DFT results

Q: What does Stillinger-Weber (force field) give for Zn3Se2Te (space group No. 119) ([100] axis strained by +3%, remaining dimensions unchanged)?
A: The elastic strain energy is 8.427 meV/atom and the axial stress under uniaxial loading (tensile positive) is 3.459 GPa.

Q: What does r²SCAN give for Y4RuGa (space group No. 15)?
A: The (ρλ)_max (worst transport axis) is 39.0 ×10⁻¹⁶ Ω m² and the spin polarisation of the current is -11 %.

Q: What does r²SCAN give for Sc2VCo2 (space group C2/c)?
A: The electric field gradient Vzz at Sc is 2.58 ×10²¹ V/m², the electric field gradient asymmetry η at the scandium nucleus is 0.77, the magnitude of the Sc quadrupole coupling constant is 13.8 MHz, the Sc NQR frequency ν_NQR (highest line) is 2.76 MHz, the electric field gradient Vzz at V is -3.07 ×10²¹ V/m² and the electric field gradient asymmetry η at the vanadium nucleus is 0.27.

Q: What does r2SCAN+rVV10 with HSE06 band edges give for Pm on the Mg site in Mg2TeSe (space group No. 8) (2a site (0.75, 0, 0.21), most favorable growth conditions for the defect) (remark: further charges may be stable)?
A: The defect formation energy with EF halfway between the VBM and CBM is 0.77 eV.